Simulation summary

Compound & Space group & Method & Magnetic moment per atom [μB per atom] \\
\hline
Zn$_{12}$Ru$_3$Fe & Amm2, #38 & HSE & 0.3 \\